First-principles data

| compound | space group | method | remark | result |
|---|---|---|---|---|
| NbSi4C5 | I-4 | GFN1-xTB (tight binding) | without LO-TO splitting | highest Γ-point phonon frequency 717 cm^-1 |
| La3YFe4O12 | Pm | r2SCAN+U and HSE06 | - | elastic stiffness constant C46 -3.0 GPa |